Computed values

Cr2PrSi2C (No. 123); DFT (r2SCAN); density 5.89 g/cm³
beta-Ga2O3 (No. 12), Li-C pair (Li_{Ga}–C_{O}); hybrid DFT (HSE06) (remark: C_O–Li_Ga(-2) has rearranged away from the named sites); binding energy (positive if they attract) (C_O(0) + Li_Ga(-2) → C_O–Li_Ga(-2)) -0.34 eV
GaMgLaO4 (No. 62); DD-r2SCANH with spin-orbit coupling; computed band gap 6.5 eV
Pd2LaMgLi (No. 119), +1.6% strain along the [100] axis, no transverse cell relaxation; DFT (r2SCAN); lowest optical phonon at the zone centre (negative if imaginary) 78.02 cm⁻¹
TiRbBr3 (No. 2); r2SCAN+U+rVV10 (remark: without LO-TO splitting); highest zone-center phonon 253 cm⁻¹
Ir9CoFe2 (No. 123); DFT (r2SCAN); plasma frequency 4.55 eV; rms Fermi velocity 3.69 ×10⁵ m/s; resistivity times mean free path 9.72 ×10⁻¹⁶ Ω m²; lowest plasma frequency 3.98 eV; highest plasma frequency 4.81 eV; resistivity times mean free path along best axis 8.96 ×10⁻¹⁶ Ω m²
Pt3Cr (No. 59); DFT (r2SCAN) (remark: not the ground state); density of states within about 0.2 eV of the Fermi level 1.307 states/eV per atom; spin polarisation near the Fermi level 62.49 %; largest spin moment on one atom 2.767 μB; vs observed: Pt3Cr (Pm-3m): ordered moment 2.22 μB (for Cr, 300 K, ordered alloy)
Sc4YAs5 (No. 71); DFT (r2SCAN); interband ε2 (3 eV) 12; interband ε2 (5 eV) 7.9
Ba3MgTa2O9 (P-3m1), interstitial H; r2SCAN with HSE06 band edges; transition level above valence band (+1/-1) 4.18 eV; transition level below conduction band (+1/-1) 0.67 eV
Ga2ZnSr5 (No. 140); DFT (r2SCAN); resistivity times mean free path along worst axis 61.9 ×10⁻¹⁶ Ω m²; spin polarisation of current -14 %
Fm-3m Co(100) on Fm-3m TaN(100); r2SCAN+rVV10; work of separation 2.76 J/m²; shortest distance across 2.26 Å; contact potential 1.29 eV
PuRa3Se7 (No. 44); r2SCAN+rVV10; hole mass (along a) 1.3 m_e; hole mass (along b) 1.4 m_e; hole mass (along c) 5.8 m_e
FeSi4P4 (No. 1), CB electrons; HSE06 + spin-orbit coupling; highest power factor over relaxation time (with a coefficient of at least 100 microvolt per K, 300 K) 9.0 ×10¹⁰ W/(m K² s)
ZrSc5 (No. 189); DFT (r2SCAN); magnetic moment 0.1 μB per atom
chalcopyrite CuTlS2; hybrid DFT (HSE06); computed least direct gap 0.22 eV; density 6.17 g/cm³; energy above competing phases -38 meV/atom; vs observed: density 6.32 g/cm³ (chalcopyrite)
In3Au2Y2 (No. 12); DFT (r2SCAN); nearest neighbours (Au–In) 2.79 Å; nearest neighbours (Y–Au) 3.04 Å